Simulation summary

With DFT-r2SCAN, we obtain for RuIrO3 [P2/m, no. 10] a mass density of 10.35 g cm⁻³, an energy relative to competing phases of 80 meV atom⁻¹, a cohesive energy per atom of 5.32 eV atom⁻¹ and a density of states at the Fermi energy of 0.48 per eV per atom. With r²SCAN+rVV10, we obtain for amorphous Si5As2Te3 (remark: a learned potential made the glass) a ρ of 3.99 g cm⁻³. With r²SCAN+rVV10, we obtain for amorphous Te-Ge-As (36 at.% Ge and 18 at.% As, balance Te) (remark: a learned potential made the glass) a ρ of 5.304 g cm⁻³, an elastic modulus (E) of 26.136 GPa, an average coordination number Z of 2.927, an avg. bond length of 2.627 Å and a formation energy E_f of 0.070 eV atom⁻¹. With r²SCAN+rVV10, we obtain for amorphous Si65Y27Al8 oxynitride with 20% N (remark: a learned potential made the glass) a ρ of 3.410 g cm⁻³, an elastic modulus (E) of 107 GPa, a mean cation coordination number of 4.68, an avg. bond length of 1.921 Å and a formation energy E_f of -2.82 eV atom⁻¹.